Computed values

Zr2Si (P-62m) by r²SCAN → reflectance (450 nm) 38 %, reflectance (550 nm) 53 %, reflectance (633 nm) 63 %, reflectance (650 nm) 62 %
Pd$_{6}$Pt$_{2}$Ge (P$\bar{1}$) by r²SCAN → reflectance (450 nm) 61 %, reflectance (550 nm) 66 %, reflectance (633 nm) 68 %, reflectance (650 nm) 69 %
AlB2-type uranium diboride by r²SCAN → reflectance (450 nm) 57 %, reflectance (550 nm) 63 %, reflectance (633 nm) 64 %, reflectance (650 nm) 63 %
NbNiRhZn (I$\bar{4}$m2) by r²SCAN → reflectance (450 nm) 54 %, reflectance (550 nm) 59 %, reflectance (633 nm) 56 %, reflectance (650 nm) 57 %
CaAuAl (Pnma) by r²SCAN → reflectance (450 nm) 56 %, reflectance (550 nm) 51 %, reflectance (633 nm) 52 %, reflectance (650 nm) 55 %
Y$_{4}$AsTeSe$_{2}$ (P2/m) by r2SCAN+rVV10 → reflectance (450 nm) 19 %, reflectance (550 nm) 15 %, reflectance (633 nm) 36 %, reflectance (650 nm) 43 %
NiPtCu (I4mm) by r²SCAN → reflectance (450 nm) 58 %, reflectance (550 nm) 69 %, reflectance (633 nm) 68 %, reflectance (650 nm) 68 %
PtCu2Zn5 (I4/mmm) by r²SCAN → reflectance (450 nm) 52 %, reflectance (550 nm) 65 %, reflectance (633 nm) 73 %, reflectance (650 nm) 76 %
Sc$_{3}$Pd$_{12}$Zn (P4/mmm) by r²SCAN → reflectance (450 nm) 69 %, reflectance (550 nm) 59 %, reflectance (633 nm) 49 %, reflectance (650 nm) 48 %
LaCuAs$_{2}$ (I4/mmm) by r²SCAN → reflectance (450 nm) 43 %, reflectance (550 nm) 41 %, reflectance (633 nm) 43 %, reflectance (650 nm) 43 %
Sc$_{4}$IrGa$_{3}$ (P4/mmm) by r²SCAN → reflectance (450 nm) 55 %, reflectance (550 nm) 56 %, reflectance (633 nm) 57 %, reflectance (650 nm) 58 %
La$_{6}$CO$_{5}$ (C2/m) by r²SCAN → reflectance (450 nm) 12 %, reflectance (550 nm) 30 %, reflectance (633 nm) 35 %, reflectance (650 nm) 40 %